Computed values

According to AFQMC on cohesion (with the RPA's size correction), PbSb2O6-type SrSb2O6 (P-31m, trigonal) has an auxiliary-field QMC cohesive energy E_coh of 4.70 eV per atom and a relative correlation contribution to the cohesive energy of 47.3 %.
According to AFQMC on cohesion (with the RPA's size correction), Ag3Cl2F (I4/mmm, tetragonal) has an auxiliary-field QMC cohesive energy E_coh of 2.84 eV per atom and a relative correlation contribution to the cohesive energy of 41 %.
According to AFQMC on cohesion (with the RPA's size correction), MgAl2O4 spinel (Fd-3m) has an auxiliary-field QMC cohesive energy E_coh of 6.16 eV per atom and a relative correlation contribution to the cohesive energy of 29 %. In experiments on MgAl2O4 (Fd-3m), the cohesive energy is 6.101 eV per atom.